Calculated properties

TaW2Si6 (112) surface [I4/mmm]; DFT (r2SCAN); E_vac − E_F 4.17 eV